Calculated properties

orthorhombic BaIn7Sn5 (Imm2), Sn-119 Mossbauer data | r2SCAN meta-GGA | average isomer shift relative to CaSnO3 or SnO2 2.72 mm/s
monoclinic In2Sn3Cl8 (C2/m), Sn-119 Mossbauer data | r²SCAN+rVV10 | average isomer shift relative to CaSnO3 or SnO2 4.14 mm/s